We ran GGA-PBEsol on AuCu3In4 in P2/m, #10 and found that its cell volume V (Z = 1) is 153.5 Å³.
When LaMnCo2 in R-3m is calculated with optPBE-vdW, the cell volume V (hexagonal axes, Z = 3) is 214.4 Å³ and the volume per atom is 17.87 Å³.
We ran r2SCAN+SOC on RuZn2Si in P63/mmc and found that its cell volume V is 116.7 Å³ and its number of formula units Z is 2.
When β-GaS in P63/mmc is calculated with r2SCAN+D3(BJ), the cell volume V is 172.0 Å³, the number of atoms in the cell is 8 and the volume per atom is 21.50 Å³.
We ran GGA-PBEsol on BaMg5P4 in P-3m1, #164 and found that its cell volume V is 217.8 Å³ and its number of formula units Z is 1.
When La3Bi5Sc7IrO24 in P1 is calculated with r²SCAN, the cell volume V is 524.4 Å³, the number of atoms in the cell is 40 and the volume per atom is 13.11 Å³.
We ran SCAN on Bi2GaIn in P3m1, #156 and found that its cell volume V is 138.5 Å³ and its number of atoms in the cell is 4.
When InSn4Te5 in R-3m is calculated with r2SCAN+rVV10, the cell volume V (hexagonal axes) is 934.8 Å³ and the number of atoms in the cell is 30.
When lithium tetrabromogallate in P2_1/c, #14 is calculated with r2SCAN+rVV10, the cell volume V (24 atoms) is 669.8 Å³.
We ran GGA-PBEsol on AgGaO8Se2 in C2/m, #12 and found that its cell volume V is 322.8 Å³ and its number of formula units Z is 2.
When MnNa6S4 in P6_3mc, #186 is calculated with r²SCAN, the cell volume V is 480.7 Å³ and the number of formula units Z is 2.
We ran GGA-PBEsol on rock-salt rubidium iodide in Fm-3m, #225 and found that its cell volume V (8 atoms) is 389.1 Å³.
We ran rVV10 on CdO2Sn in Pmm2, #25 and found that its cell volume V (Z = 3) is 215.5 Å³ and its volume per atom is 17.96 Å³.
We ran r2SCAN+rVV10 on Ba2BeN2O2Si in Pmna, #53 and found that its cell volume V is 447.7 Å³ and its number of formula units Z is 4.
We ran PET-MAD-S 1.6 (machine-learned potential) on NbSi4C5 in P3m1 and found that its cell volume V is 110.9 Å³ and its number of formula units Z is 1.
We ran HSE on AsGa3In2P4 in Cm, #8 and found that its cell volume V (20 atoms) is 456.2 Å³.